Calculations on orthorhombic TlGeTaO5 (Pnma) with r2SCAN yield a cell volume (32 atoms) of 450.9 Å³.
Calculations on trigonal VTaN2 (P321) with r2SCAN+SOC yield a cell volume of 124.5 Å³ and a number of atoms in the cell of 12.
With PET-OMat-S (machine-learned potential), we obtain for wurtzite-kesterite ZnCu2SiS4 a cell volume of 293.8 Å³, a number of formula units Z of 2 and a volume per atom of 18.36 Å³.
Calculations on trigonal Cu8ZrMg3 (P3m1) with r2SCAN yield a cell volume (Z = 1) of 170.0 Å³.
With r2SCAN, we obtain for rhombohedral HfSrP2 (R-3m) a cell volume (hexagonal axes) of 272.2 Å³ and a number of formula units Z of 3.
With r2SCAN+rVV10, we obtain for hexagonal Mo2WTe4Se2 (P-6m2) a cell volume (Z = 1) of 222.0 Å³.
Calculations on monoclinic Na2KCsTe2 (P21/m) with PBEsol yield a cell volume of 440.4 Å³ and a number of formula units Z of 2.
With r2SCAN+rVV10, we obtain for monoclinic CrO2F2 (P21/c) a cell volume of 244.4 Å³ and a number of atoms in the cell of 20.
With optB88-vdW, we obtain for trigonal SnO2 (P-3m1) a cell volume (Z = 1) of 41.32 Å³.
Calculations on hexagonal CoRh (P-6m2) with SevenNet-0 (machine-learned potential) yield a cell volume of 25.22 Å³, a number of atoms in the cell of 2 and a volume per atom of 12.61 Å³.
Calculations on BiCu3O8Se2Cl francisite with PBE0 yield a cell volume (Z = 2) of 452.4 Å³.
Calculations on hexagonal AcF3 (P63/m) with r2SCAN yield a cell volume of 148.6 Å³ and a number of atoms in the cell of 8.
Calculations on rhombohedral InScCu2O4 (R-3m) with r2SCAN yield a cell volume (hexagonal axes, Z = 6) of 632.8 Å³.
Calculations on LaCoAl4 (Pmma) with r2SCAN yield a cell volume of 217.1 Å³ and a number of formula units Z of 2.
Calculations on monoclinic TaGdCa2O6 (P21/c) with PBE+U yield a cell volume of 272.6 Å³ and a number of formula units Z of 2.
With r2SCAN, we obtain for orthorhombic AuNi2La2 (Cmmm) a cell volume (10 atoms) of 214.4 Å³.
Calculations on hcp Hf with PBE yield a cell volume (2 atoms) of 45.67 Å³ and a volume per atom of 22.84 Å³.
Calculations on Sc15In32SbO72 (P3) with r2SCAN yield a cell volume of 1498 Å³ and a number of atoms in the cell of 120.
Calculations on hexagonal Sn2W (P6222) with PBEsol yield a cell volume of 175.2 Å³ and a number of atoms in the cell of 9.
Calculations on rhombohedral VAuO3 (R-3) with HSE06 yield a cell volume (hexagonal axes) of 368.8 Å³ and a number of formula units Z of 6.
With r2SCAN, we obtain for trigonal Zn2Au2LaMg (P-3m1) a cell volume (Z = 1) of 122.7 Å³ and a volume per atom of 20.45 Å³.
Calculations on orthorhombic NbHfSi2 (Pmmm) with MACE-MPA-0 (machine-learned potential) yield a cell volume (4 atoms) of 66.53 Å³.
With r2SCAN+D3, we obtain for zinc-blende CdS a cell volume (8 atoms) of 200.1 Å³ and a volume per atom of 25.01 Å³.
With PBE+D3(BJ), we obtain for tetragonal LiH2N (P42/ncm) a cell volume of 111.4 Å³ and a number of atoms in the cell of 16.
Calculations on cubic SnIn3O6 (Ia-3) with r2SCAN yield a cell volume (Z = 8) of 1073 Å³.
With r2SCAN+rVV10, we obtain for hexagonal ZrCl3 (P63/mcm) a cell volume (Z = 2) of 209.6 Å³.
Calculations on rhombohedral Al4AuSrGe2 (R-3m) with r2SCAN yield a cell volume (hexagonal axes, Z = 3) of 509.0 Å³.
With PET-OMAD-S (machine-learned potential), we obtain for orthorhombic ScGaIn4N6 (Pmm2) a cell volume (12 atoms) of 174.6 Å³.
Calculations on brannerite-type MgV2O6 (C2/m) with r2SCAN yield a cell volume of 202.3 Å³ and a number of atoms in the cell of 18.
With r2SCAN, we obtain for W2Se (C2/m) a cell volume (24 atoms) of 436.7 Å³.
With r2SCAN, we obtain for AuGeN (R-3m) a cell volume (hexagonal axes, Z = 6) of 262.4 Å³.
Calculations on monoclinic Co5Pd3Si8 (Cm) with r2SCAN yield a cell volume of 406.5 Å³, a number of atoms in the cell of 32 and a volume per atom of 12.70 Å³.